DFT results

Within MEAM (force field), CoFe [P-6m2] is found to have a cell volume of 22.86 Å³, a number of formula units Z of 1 and a volume per atom of 11.43 Å³.
Within DFT (r2SCAN), rhombohedral AgCd₂AtO₆ [R3, no. 146] is found to have a cell volume (hexagonal axes) of 415.2 Å³ and a number of formula units Z of 3.
orthorhombic CaHf(BO₃)₂ [Pmn2₁, no. 31] was studied in DFT-PBE, where its cell volume equals 216.8 Å³ and its number of atoms in the cell equals 20.
KAuTe2 [Pmmm] was studied in DFT (r2SCAN), where its cell volume equals 147.3 Å³ and its number of formula units Z equals 1.